Computed values

Formula, Symmetry, Theory, Result
Cu₄HfTe₄, P4̄3m, r2SCAN+rVV10, volume of the unit cell (9 atoms) 219.2 Å³; volume per atom 24.35 Å³
PtAu5, C2/m, PET-OMat-S (machine-learned potential), cell volume V 209.7 Å³; number of formula units Z 2
ReMoO₆, P2/m, r²SCAN, unit cell volume 351.8 Å³; number of atoms in the cell 24
Sc₅RhPd₄, P4/mmm, SevenNet-l3i5 (machine-learned potential), cell volume (Z = 1) 180.1 Å³